Holes in the valence band of Ga7Se10 in R32, rhombohedral was studied in r2SCAN+SOC (remark: The holes are so heavy that they may hop rather than move in bands, which the calculation assumes), where its S (300 K, doping 1e+18 cm⁻³) equals 675 uV/K, its S (300 K, doping 1e+19 cm⁻³) equals 477 uV/K, its S (300 K, doping 1e+20 cm⁻³) equals 277 uV/K and its S (300 K, doping 1e+21 cm⁻³) equals 62 uV/K.